| compound | symmetry | system | functional | remark | result | observed |
|---|---|---|---|---|---|---|
| MgPd₆Sb | P4/mmm, #123 | - | r2SCAN | - | energy above the convex hull 2 meV/atom; atomisation energy per atom 4.06 eV atom⁻¹; density of states at the Fermi level 0.54 per eV per atom; unrenormalised electronic heat capacity coefficient 10.08 mJ/(mol K²); ρ 10.39 g/cc; heat of formation with spin-orbit effects included -0.446 eV atom⁻¹ | - |
| Ca2Rh4PdSb3 | P-4m2 | - | r2SCAN | - | energy above the convex hull 54 meV/atom; atomisation energy per atom 4.45 eV atom⁻¹; density of states at the Fermi level 0.67 per eV per atom; unrenormalised electronic heat capacity coefficient 15.9 mJ/(mol K²); ρ 7.90 g/cc; heat of formation with spin-orbit effects included -0.680 eV atom⁻¹ | - |
| D022 VPt3 | I4/mmm | -0.75% uniaxial strain along [110] | PBEsol+DMFT | - | γ 17.320 mJ/(mol K²) | - |
| Ti₂MnRu | P4/mmm, #123 | - | r2SCAN | - | energy above the convex hull 3 meV/atom; atomisation energy per atom 5.21 eV atom⁻¹; density of states at the Fermi level 0.48 per eV per atom; unrenormalised electronic heat capacity coefficient 4.56 mJ/(mol K²); ρ 7.47 g/cc | - |
| Tl₂AgCuBr₅ | Cmc2₁, #36 | - | r2SCAN+U+rVV10 | - | energy above the convex hull 26 meV/atom; density of states at the Fermi level 0.54 per eV per atom; unrenormalised electronic heat capacity coefficient 11.34 mJ/(mol K²); ρ 6.55 g/cc; heat of formation with spin-orbit effects included -0.616 eV atom⁻¹ | - |
| Ca₂RhPdSn₄ | Amm2, #38 | - | r2SCAN | - | energy above the convex hull 1 meV/atom; atomisation energy per atom 4.03 eV atom⁻¹; density of states at the Fermi level 0.38 per eV per atom; unrenormalised electronic heat capacity coefficient 7.12 mJ/(mol K²); ρ 6.99 g/cc; heat of formation with spin-orbit effects included -0.687 eV atom⁻¹ | - |
| FeIr₂Pd | R3m, #160 | - | r2SCAN | - | energy above the convex hull 119 meV/atom; atomisation energy per atom 5.77 eV atom⁻¹; density of states at the Fermi level 0.91 per eV per atom; unrenormalised electronic heat capacity coefficient 8.60 mJ/(mol K²); ρ 16.33 g/cc; heat of formation with spin-orbit effects included -0.022 eV atom⁻¹ | - |
| PtIrNi2Al4 | Pmm2 | - | PBEsol+DMFT | - | γ 6.264 mJ/(mol K²) | - |
| BeCd₂S₂Se | I4̄m2, #119 | - | r2SCAN | - | lowest optical phonon frequency at Γ (imaginary shown as negative) 38.42 1/cm; orientation-averaged linear thermal expansion coefficient αL(300 K) 6.110 ppm/K; average Grüneisen parameter at 300 K 0.724; heat capacity at 300 K under constant pressure 135.30 J/(mol K); standard entropy at 298.15 K 192.06 J/(mol K) | - |
| Sr6Mn5O15 | R32 | - | r2SCAN+U | - | isochoric heat capacity CV at T = 50 K 96 J/(mol K); isochoric heat capacity CV at T = 100 K 234 J/(mol K); isochoric heat capacity CV at T = 200 K 416 J/(mol K); isochoric heat capacity CV at T = 298 K 512 J/(mol K); isochoric heat capacity CV at T = 600 K 608 J/(mol K); isochoric heat capacity CV at T = 1000 K 632 J/(mol K) | - |
| La₂Ag₃In | Fmmm, #69 | - | r2SCAN | - | energy above the convex hull 42 meV/atom; atomisation energy per atom 3.53 eV atom⁻¹; density of states at the Fermi level 0.75 per eV per atom; unrenormalised electronic heat capacity coefficient 10.56 mJ/(mol K²); ρ 7.85 g/cc | - |
| Ti₅Zn₂Ga₅ | C2/m, #12 | - | r2SCAN | - | energy above the convex hull 67 meV/atom; atomisation energy per atom 3.79 eV atom⁻¹; density of states at the Fermi level 0.46 per eV per atom; unrenormalised electronic heat capacity coefficient 13.0 mJ/(mol K²); ρ 6.40 g/cc | - |
| Li₃MgHg₂ | P3̄m1, #164 | - | r2SCAN | - | energy above the convex hull 0.0 meV/atom; atomisation energy per atom 1.56 eV atom⁻¹; density of states at the Fermi level 0.29 per eV per atom; unrenormalised electronic heat capacity coefficient 4.08 mJ/(mol K²); ρ 6.78 g/cc; heat of formation with spin-orbit effects included -0.370 eV atom⁻¹ | - |
| Ba₂Pt₂Ge | C2/c, #15 | - | r2SCAN | - | energy above the convex hull 136 meV/atom; atomisation energy per atom 4.70 eV atom⁻¹; density of states at the Fermi level 0.44 per eV per atom; unrenormalised electronic heat capacity coefficient 5.25 mJ/(mol K²); ρ 9.51 g/cc; heat of formation with spin-orbit effects included -0.804 eV atom⁻¹ | - |
| CsCl-type VRu | - | - | PBEsol+DMFT | - | γ 10.072 mJ/(mol K²) | - |
| Co₅NiPt₂ | Amm2, #38 | - | PBEsol+DMFT | - | γ 174.96 mJ/(mol K²) | - |
| CaAgZn | Imm2, #44 | - | r2SCAN | - | energy above the convex hull 0.0 meV/atom; atomisation energy per atom 2.44 eV atom⁻¹; density of states at the Fermi level 0.55 per eV per atom; unrenormalised electronic heat capacity coefficient 3.90 mJ/(mol K²); ρ 5.40 g/cc | - |
| RuCo₂PtAl₄ | P4/mmm, #123 | - | PBEsol+DMFT | - | γ 10.656 mJ/(mol K²) | - |
| LaCo₁₃ | Fm3̄c, #226 | - | a learned potential, quasi-harmonic to first order, at constant pressure, without any electrons' part, on a structure that the potential relaxed and DFT didn't | - | molar heat capacity Cp at 300 K using a machine-learning force field 332 J/(mol K) | - |
| SrAlSi | P-6m2 | - | r2SCAN | - | mass-specific heat capacity at 300 K 0.492 J/(g K); electronic contribution to the heat capacity 0.9 J/(mol K) | - |
| zircon-type dysprosium orthovanadate (DyVO4) | - | - | r2SCAN, harmonic, at constant volume | - | molar heat capacity at constant volume at 298 K (harmonic, r²SCAN) 111.0 J/(mol K) | - |
| Ti5Ge3O | P63/mcm | - | r2SCAN | - | isochoric heat capacity CV at T = 50 K 27.0 J/(mol K); isochoric heat capacity CV at T = 100 K 99.0 J/(mol K); isochoric heat capacity CV at T = 200 K 174.6 J/(mol K); isochoric heat capacity CV at T = 298 K 198.9 J/(mol K); isochoric heat capacity CV at T = 600 K 217.8 J/(mol K); isochoric heat capacity CV at T = 1000 K 222.3 J/(mol K) | - |
| Ca₂Ni₃CuAs₄ | P4̄m2, #115 | - | r2SCAN | - | energy above the convex hull 12 meV/atom; atomisation energy per atom 4.04 eV atom⁻¹; density of states at the Fermi level 0.35 per eV per atom; unrenormalised electronic heat capacity coefficient 8.3 mJ/(mol K²); ρ 6.24 g/cc | - |
| L12 CrNi₃ | Pm3̄m, #221 | - | r2SCAN, quasi-harmonic to first order, at constant pressure, with the electrons' part, if any | - | constant-pressure heat capacity Cp at 300 K computed with the r2SCAN functional 96.4 J/(mol K) | - |
| Al₂SiO₅ | Imm2, #44 | - | r2SCAN, harmonic, at constant volume | - | molar heat capacity at constant volume at 298 K (harmonic, r²SCAN) 121.6 J/(mol K) | Al2SiO5 (sillimanite, Pnma): heat capacity = 122.6 J/(mol K) (single crystal, 298 K) |
| amorphous Ge₂₉Sb₁₉Se₃₉Si₁₃ | - | - | r2SCAN+rVV10 | a learned potential made the glass | phonon entropy at 300 K 4.59 k_B per atom; zero-point energy (ZPE) 30.7 meV/atom | - |
| La₆FeSn₂ | Fm3̄m, #225 | - | r2SCAN, quasi-harmonic to first order, at constant pressure, with the electrons' part, if any | - | constant-pressure heat capacity Cp at 300 K computed with the r2SCAN functional 229.5 J/(mol K) | - |
| Sr3CoN3 | P63/m | - | r2SCAN | - | lattice vibrational entropy at 50 K 16.1 J/(mol K); lattice vibrational entropy at 100 K 56.0 J/(mol K); lattice vibrational entropy at 200 K 130.2 J/(mol K); lattice vibrational entropy at 298 K 185.5 J/(mol K); lattice vibrational entropy at 600 K 297.5 J/(mol K); lattice vibrational entropy at 1000 K 384.3 J/(mol K) | - |
| Mn₃Pt | P4̄m2, #115 | - | r2SCAN | - | energy above the convex hull 12 meV/atom; atomisation energy per atom 4.31 eV atom⁻¹; density of states at the Fermi level 0.59 per eV per atom; unrenormalised electronic heat capacity coefficient 5.52 mJ/(mol K²); ρ 10.25 g/cc; heat of formation with spin-orbit effects included -0.460 eV atom⁻¹ | - |
| Ag₂Br₂F | Pnma, #62 | - | r2SCAN | - | energy above the convex hull 22 meV/atom; atomisation energy per atom 2.52 eV atom⁻¹; density of states at the Fermi level 0.67 per eV per atom; unrenormalised electronic heat capacity coefficient 7.90 mJ/(mol K²); ρ 5.86 g/cc | - |
| CuRh3O6 | R3 | - | r2SCAN+U | - | energy above the convex hull 75 meV/atom; density of states at the Fermi level 0.19 per eV per atom; unrenormalised electronic heat capacity coefficient 4.4 mJ/(mol K²); ρ 7.50 g/cc | - |
| Ta₄CuGe | I422, #97 | - | r2SCAN | - | energy above the convex hull 0.0 meV/atom; atomisation energy per atom 6.86 eV atom⁻¹; density of states at the Fermi level 0.51 per eV per atom; unrenormalised electronic heat capacity coefficient 7.26 mJ/(mol K²); ρ 14.62 g/cc; heat of formation with spin-orbit effects included -0.262 eV atom⁻¹ | - |